When CuP2O6 [C2/c] is calculated with DFT-r2SCAN, the bulk modulus is 34 GPa.
We ran DFT-r2SCAN on AlCo2Fe3 [P-3m1] and found that its bulk modulus is 184 GPa.
When Bi2Li8Te [I4/mmm] is calculated with DFT-r2SCAN, the bulk modulus is 28 GPa.
We ran DFT-r2SCAN on Pd4ZrSc2Ge4 [Immm] and found that its bulk modulus is 142 GPa.